We ran optB88-vdW on K$_2$Rb$_2$SeS (Pmn2$_1$) (remark: doubtful: it includes the strain energy of another functional's geometry) and found that its energy of mixing from RbKS and RbKSe in the Pnma structure is 3.469 meV/atom.